DFT results

compound	theory	remark	vibrational entropy at 300 K [k_B per atom]	zero-point energy [meV/atom]
amorphous SiSrAlOx (Si:Sr:Al = 61:20:19)	r2SCAN+rVV10	a learned potential made the glass	1.98	93.7
amorphous Co–Fe–Sc–B (68 at.% Co, 18 at.% Fe, 5 at.% Sc and 9 at.% B)	DFT-r2SCAN	a learned potential made the glass	3.42	41.0
amorphous Si50Ta50 oxide	r2SCAN+rVV10	a learned potential made the glass	2.09	87.3
amorphous TaGaTiOx (Ta:Ga:Ti = 38:37:25)	r2SCAN+rVV10	a learned potential made the glass	2.32	72.7
amorphous Si-B-O-N (cation ratio Si:B = 69:31, N/(N+O) = 0.15)	r2SCAN+rVV10	a learned potential made the glass; the cells have voids	1.59	113
amorphous silicon germanium zirconium oxide (Si0.58Ge0.3Zr0.12O2)	r2SCAN+rVV10	a learned potential made the glass; the cells have voids	2.00	92.5
amorphous zirconium titanium oxide (Zr0.67Ti0.33O2)	r2SCAN+rVV10	a learned potential made the glass	2.16	70.7
amorphous TiNbScZrOx (Ti:Nb:Sc:Zr = 62:23:10:5)	r2SCAN+rVV10	a learned potential made the glass	2.13	73.3